## orthorhombic LiAlTiO4 (#26)
r2SCAN+rVV10 results
total magnetic moment: 0.00 μB per formula unit

## trigonal EuAl2Ge2 (#164)
DFT (r2SCAN) results
total magnetic moment: 6.94 μB per formula unit

## tetragonal W5Ge3 (#119)
DFT (r2SCAN) results
total magnetic moment: 0.00 μB per formula unit

## monoclinic PbMo3(BO3)4 (#5)
r2SCAN+U results
total magnetic moment: 0.00 μB per formula unit

## SrCdBiH (P3m1)
DFT (r2SCAN) results
total magnetic moment: 0.00 μB per formula unit

## Cu3Ge (Cmcm)
DFT (r2SCAN) results
total magnetic moment: 0.00 μB per formula unit

## hexagonal LiRu3Si2 (#191)
DFT (r2SCAN) results
remark: another spin order may be lower
total magnetic moment: 2.39 μB per formula unit

## orthorhombic Eu3HF5 (#38)
DFT (r2SCAN) results
total magnetic moment: 21.00 μB per formula unit

## Ba4PdH2F6 (I4/mmm)
DFT (r2SCAN) results
total magnetic moment: 0.00 μB per formula unit

## tetragonal Mn3Pt12Cu (#123)
LDA (VWN) results
remark: another spin order may be lower
total magnetic moment: 12.5 μB per formula unit

## Ni3Ge5Si (P3m1)
DFT (r2SCAN) results
total magnetic moment: 0.00 μB per formula unit

## tetragonal Fe2CoGe (#123)
PBEsol+SOC results
total magnetic moment: 5.09 μB per formula unit